Calculated properties

Zr3Nb2TiN6 (P3m1) | r²SCAN | volume of the conventional unit cell: 133.8 Å³ | number of atoms in the cell: 12
Sn2CGe (P63mc, No. 186) | PBEsol | volume of the conventional unit cell: 174.3 Å³ | number of formula units Z: 2
FeCo4Pd3Pt2 (Pmmm) | PET-OMat-S (machine-learned potential) | volume of the conventional unit cell (Z = 1): 134.7 Å³
4H-carborundum (P63mc, No. 186) | r²SCAN+rVV10 | volume of the conventional unit cell: 82.40 Å³ | number of atoms in the cell: 8
Co2TiSi (Fm-3m) | B3LYP | volume of the conventional unit cell: 193.0 Å³ | number of formula units Z: 4
PtCd4 (I4/m, No. 87) | HSE06 | volume of the conventional unit cell: 191.6 Å³ | number of formula units Z: 2
Nb2Ni (C2/m) | SG4 | volume of the conventional unit cell: 90.33 Å³ | number of formula units Z: 2 | volume per atom: 15.06 Å³
TiNiAl4 (F222, No. 22) | PBEsol | volume of the conventional unit cell (Z = 4): 353.2 Å³
NbVC (P3m1) | LDA | volume of the conventional unit cell: 36.23 Å³ | number of formula units Z: 1
Al2NP (P-4m2, No. 115) | PBEsol | volume of the conventional unit cell: 117.8 Å³ | number of formula units Z: 2 | volume per atom: 14.73 Å³
ZrCuAl (Imma, No. 74) | SevenNet-l3i5 (machine-learned potential) | volume of the conventional unit cell: 197.1 Å³ | number of atoms in the cell: 12
Pt3AuGa4 (P4/mmm, No. 123) | PBEsol | volume of the conventional unit cell: 121.5 Å³ | number of formula units Z: 1
SnO (P63mc) | r²SCAN+rVV10 | volume of the conventional unit cell (8 atoms): 132.6 Å³ | volume per atom: 16.57 Å³
Ag3Au3Cu (Imm2, No. 44) | EAM (force field) | volume of the conventional unit cell: 226.4 Å³ | number of atoms in the cell: 14
LiAu4In (C2/m, No. 12) | r²SCAN | volume of the conventional unit cell: 210.2 Å³ | number of formula units Z: 2
Zn3Se2Te (Imm2, No. 44) | SevenNet-l3i5 (machine-learned potential) | volume of the conventional unit cell: 306.0 Å³ | number of formula units Z: 2